Cu2HgSnSeS3 in Cm, negative charge carriers (e⁻)
functional: r²SCAN with spin–orbit coupling
remark: The undoped crystal's own electrons and holes change the coefficient by 10 μV/K or more up to 10¹⁸ per cm³ at 300 K, up to 10¹⁹ at 600 K and up to 10¹⁹ at 900 K, and the second set's often at heavier doping and lower temperature too. Those values hang on the gap, and on giving electrons and holes the same relaxation time. r2SCAN usually makes a gap too narrow. HSE06 gives these bands a gap of 0.62 eV
Seebeck coefficient at 600 K and a carrier concentration of 1e+18 cm⁻³: -55 μV/K
Seebeck coefficient at 600 K and a carrier concentration of 1e+19 cm⁻³: -83 μV/K
Seebeck coefficient at 600 K and a carrier concentration of 1e+20 cm⁻³: -75 μV/K

SrZn(CO3)2 in R-3, electrons
functional: r²SCAN with spin–orbit coupling
Seebeck coefficient at 600 K and a carrier concentration of 1e+18 cm⁻³: -587 μV/K
Seebeck coefficient at 600 K and a carrier concentration of 1e+19 cm⁻³: -389 μV/K
Seebeck coefficient at 600 K and a carrier concentration of 1e+20 cm⁻³: -200 μV/K
Seebeck coefficient at 600 K and a carrier concentration of 1e+21 cm⁻³: -63 μV/K

SbP3O9 in Cc, holes
functional: r²SCAN with spin–orbit coupling
remark: The holes are so heavy that they may hop rather than move in bands, which the calculation assumes
Seebeck coefficient at 600 K and a carrier concentration of 1e+18 cm⁻³: 783 μV/K
Seebeck coefficient at 600 K and a carrier concentration of 1e+19 cm⁻³: 584 μV/K
Seebeck coefficient at 600 K and a carrier concentration of 1e+20 cm⁻³: 385 μV/K
Seebeck coefficient at 600 K and a carrier concentration of 1e+21 cm⁻³: 183 μV/K

CaYCuTe2Se in Cmcm, negative charge carriers (e⁻)
functional: r²SCAN with spin–orbit coupling
remark: The undoped crystal's own electrons and holes change the coefficient by 10 μV/K or more up to 10¹⁸ per cm³ at 900 K, and the second set's often at heavier doping and lower temperature too. Those values hang on the gap, and on giving electrons and holes the same relaxation time. r2SCAN usually makes a gap too narrow. HSE06 gives these bands a gap of 1.01 eV
Seebeck coefficient at 600 K and a carrier concentration of 1e+18 cm⁻³: -526 μV/K
Seebeck coefficient at 600 K and a carrier concentration of 1e+19 cm⁻³: -333 μV/K
Seebeck coefficient at 600 K and a carrier concentration of 1e+20 cm⁻³: -151 μV/K
Seebeck coefficient at 600 K and a carrier concentration of 1e+21 cm⁻³: -48 μV/K

kotoite-type magnesium orthoborate, hole carriers
functional: HSE06 with spin–orbit coupling
Seebeck coefficient at 600 K and a carrier concentration of 1e+18 cm⁻³: 843 μV/K
Seebeck coefficient at 600 K and a carrier concentration of 1e+19 cm⁻³: 644 μV/K
Seebeck coefficient at 600 K and a carrier concentration of 1e+20 cm⁻³: 446 μV/K
Seebeck coefficient at 600 K and a carrier concentration of 1e+21 cm⁻³: 252 μV/K

SrInTaO5 in C2/c, holes
functional: HSE06 with spin–orbit coupling
Seebeck coefficient at 600 K and a carrier concentration of 1e+18 cm⁻³: 758 μV/K
Seebeck coefficient at 600 K and a carrier concentration of 1e+19 cm⁻³: 560 μV/K
Seebeck coefficient at 600 K and a carrier concentration of 1e+20 cm⁻³: 362 μV/K
Seebeck coefficient at 600 K and a carrier concentration of 1e+21 cm⁻³: 167 μV/K

BaDy2PdO5 in P4/mbm, negative charge carriers (e⁻)
functional: r²SCAN with spin–orbit coupling
Seebeck coefficient at 600 K and a carrier concentration of 1e+18 cm⁻³: -798 μV/K
Seebeck coefficient at 600 K and a carrier concentration of 1e+19 cm⁻³: -599 μV/K
Seebeck coefficient at 600 K and a carrier concentration of 1e+20 cm⁻³: -401 μV/K
Seebeck coefficient at 600 K and a carrier concentration of 1e+21 cm⁻³: -202 μV/K

InGa3N4 in P3m1, hole carriers
functional: HSE06 with spin–orbit coupling
Seebeck coefficient at 600 K and a carrier concentration of 1e+18 cm⁻³: 687 μV/K
Seebeck coefficient at 600 K and a carrier concentration of 1e+19 cm⁻³: 488 μV/K
Seebeck coefficient at 600 K and a carrier concentration of 1e+20 cm⁻³: 290 μV/K
Seebeck coefficient at 600 K and a carrier concentration of 1e+21 cm⁻³: 95 μV/K

CaNb2O3(PO4)2 in C2/c, electrons
functional: HSE06 with spin–orbit coupling
Seebeck coefficient at 600 K and a carrier concentration of 1e+18 cm⁻³: -738 μV/K
Seebeck coefficient at 600 K and a carrier concentration of 1e+19 cm⁻³: -540 μV/K
Seebeck coefficient at 600 K and a carrier concentration of 1e+20 cm⁻³: -342 μV/K
Seebeck coefficient at 600 K and a carrier concentration of 1e+21 cm⁻³: -151 μV/K

kesterite Ag2ZnGeS4, negative charge carriers (e⁻)
functional: r²SCAN with spin–orbit coupling
Seebeck coefficient at 600 K and a carrier concentration of 1e+18 cm⁻³: -374 μV/K
Seebeck coefficient at 600 K and a carrier concentration of 1e+19 cm⁻³: -188 μV/K
Seebeck coefficient at 600 K and a carrier concentration of 1e+20 cm⁻³: -62 μV/K

CsSnPS4 in Pnma, negative charge carriers (e⁻)
functional: r²SCAN with spin–orbit coupling
Seebeck coefficient at 600 K and a carrier concentration of 1e+18 cm⁻³: -675 μV/K
Seebeck coefficient at 600 K and a carrier concentration of 1e+19 cm⁻³: -477 μV/K
Seebeck coefficient at 600 K and a carrier concentration of 1e+20 cm⁻³: -279 μV/K
Seebeck coefficient at 600 K and a carrier concentration of 1e+21 cm⁻³: -89 μV/K

BaSi2O5 in C2/c, holes
functional: HSE06 with spin–orbit coupling
remark: The holes are so heavy that they may hop rather than move in bands, which the calculation assumes
Seebeck coefficient at 600 K and a carrier concentration of 1e+18 cm⁻³: 764 μV/K
Seebeck coefficient at 600 K and a carrier concentration of 1e+19 cm⁻³: 566 μV/K
Seebeck coefficient at 600 K and a carrier concentration of 1e+20 cm⁻³: 368 μV/K
Seebeck coefficient at 600 K and a carrier concentration of 1e+21 cm⁻³: 181 μV/K

Ba5SrS6 in C2/m, electrons
functional: r²SCAN with spin–orbit coupling
Seebeck coefficient at 600 K and a carrier concentration of 1e+18 cm⁻³: -592 μV/K
Seebeck coefficient at 600 K and a carrier concentration of 1e+19 cm⁻³: -394 μV/K
Seebeck coefficient at 600 K and a carrier concentration of 1e+20 cm⁻³: -204 μV/K
Seebeck coefficient at 600 K and a carrier concentration of 1e+21 cm⁻³: -59 μV/K

Y2Ti2O5S2 in I4/mmm, holes
functional: HSE06 with spin–orbit coupling
Seebeck coefficient at 600 K and a carrier concentration of 1e+18 cm⁻³: 607 μV/K
Seebeck coefficient at 600 K and a carrier concentration of 1e+19 cm⁻³: 410 μV/K
Seebeck coefficient at 600 K and a carrier concentration of 1e+20 cm⁻³: 223 μV/K
Seebeck coefficient at 600 K and a carrier concentration of 1e+21 cm⁻³: 107 μV/K

TiGeO4 in P2_1/c, hole carriers
functional: HSE06 with spin–orbit coupling
Seebeck coefficient at 600 K and a carrier concentration of 1e+18 cm⁻³: 645 μV/K
Seebeck coefficient at 600 K and a carrier concentration of 1e+19 cm⁻³: 447 μV/K
Seebeck coefficient at 600 K and a carrier concentration of 1e+20 cm⁻³: 253 μV/K
Seebeck coefficient at 600 K and a carrier concentration of 1e+21 cm⁻³: 92 μV/K

Cs2Hg3S4 in Ibam, hole carriers
functional: HSE06 with spin–orbit coupling
remark: The holes are so heavy that they may hop rather than move in bands, which the calculation assumes
Seebeck coefficient at 600 K and a carrier concentration of 1e+18 cm⁻³: 807 μV/K
Seebeck coefficient at 600 K and a carrier concentration of 1e+19 cm⁻³: 609 μV/K
Seebeck coefficient at 600 K and a carrier concentration of 1e+20 cm⁻³: 411 μV/K
Seebeck coefficient at 600 K and a carrier concentration of 1e+21 cm⁻³: 218 μV/K